crystal; symmetry; theory; remark; result
ordered CdSnSb1.5P0.5; C2; r²SCAN + spin-orbit coupling; The undoped crystal's own electrons and holes change the coefficient by 10 μV/K or more up to 10¹⁸ per cm³ at 300 K, up to 10¹⁹ at 600 K and up to 10²⁰ at 900 K, and the second set's often at heavier doping and lower temperature too. Those values, of which some even have their sign reversed, hang on the gap, and on giving electrons and holes the same relaxation time. r2SCAN usually makes a gap too narrow. HSE06 gives these bands a gap of 0.26 eV; "undoped electrical conductivity over relaxation time at 300 K 0.24 ×10¹⁸ per Ω m s; undoped electrical conductivity over relaxation time at 600 K 0.84 ×10¹⁸ per Ω m s; undoped electrical conductivity over relaxation time at 900 K 1.7 ×10¹⁸ per Ω m s"
P3121 Te(10-10) on Pnma GeS(100); -; r²SCAN+rVV10 with HSE06 band edges; -; "valence band lineup (Te measured from GeS) 0.44 eV; conduction band lineup (Te measured from GeS) -0.84 eV"